Calculated properties

Q: What does PBEsol give for Ti2Sn (I4/mmm)?
A: The ρλ figure of merit for basal-plane transport is 19.58 10⁻¹⁶ Ω m² and the ρλ figure of merit for c-axis transport is 11.93 10⁻¹⁶ Ω m².

Task: estimate the WC result for Li (Im-3m) (uniaxial strain ε = +2.4% along [001]).
Answer: ρλ figure of merit for basal-plane transport 9.633 10⁻¹⁶ Ω m² and ρλ figure of merit for c-axis transport 9.654 10⁻¹⁶ Ω m²

Task: estimate the PBEsol result for Mo (+1.6% (111) biaxial strain).
Answer: ρλ figure of merit for basal-plane transport 5.987 10⁻¹⁶ Ω m², ρλ figure of merit for c-axis transport 6.040 10⁻¹⁶ Ω m² and average of the two in-plane principal stresses (tension taken as positive) 6.809 GPa

Q: What does r2SCAN give for YAgP (P-6m2)?
A: The ρλ figure of merit for basal-plane transport is 16.49 10⁻¹⁶ Ω m² and the ρλ figure of merit for c-axis transport is 15.41 10⁻¹⁶ Ω m².